Ba2O6TeZn (R-3m, no. 166)
functional: r2SCAN meta-GGA
E_form: -2.21 eV/atom

Ti5Ge3 on top of ZnSe(001)
functional: r2SCAN with HSE06 band edges
remark: this method failed a lab check: a barrier's change between two contacts on one III–V crystal; this method failed a lab check: a barrier's change between two nitrides or other such compounds on Si or Ge
φBn: 0.86 eV
φBp: 1.43 eV

La2NaO6Pa (R3, no. 146)
functional: r2SCAN meta-GGA
Pa–O nearest-neighbor distance: 2.18 Å
La–O nearest-neighbor distance: 2.37 Å
Na–O nearest-neighbor distance: 2.45 Å

Zr0.1Hf0.9O2 (P21/c, no. 14), configurationally random alloy
functional: r2SCAN meta-GGA
ΔE_mix: 0.2 meV per atom
mixing enthalpy interaction parameter: 0.006 eV per shared site
density: 9.66 g cm⁻³
relative volume deviation from Vegard's law: 0.0 %